Simulation summary

compound; symmetry; functional; result
CIn₂Ni₆; Fm-3m; DFT (LDA); "volume of the unit cell 408.4 Å³; number of atoms in the cell 36"
MoNiRu₅Ti; Pmm2; DFT-r2SCAN; unit cell volume (Z = 1) 109.6 Å³
Ca₂GeO₄; P2₁/c; DFT-PBEsol; "volume of the unit cell (Z = 4) 363.0 Å³; volume per atom 12.97 Å³"
Co₅Fe; P2/m; DFT-PBEsol; unit-cell volume (6 atoms) 63.41 Å³
KSTl; P3m1; SCAN+rVV10; unit-cell volume (Z = 1) 92.34 Å³
GeTe₃V; P-1; r2SCAN+rVV10; unit cell volume (Z = 2) 281.9 Å³
O₉Pb₃SnTi₂; Cmmm; DFT (LDA); "unit cell volume 368.1 Å³; number of atoms in the cell 30"
NbTa; Cmmm; DFT (LDA); "conventional cell volume 68.55 Å³; number of formula units Z 2"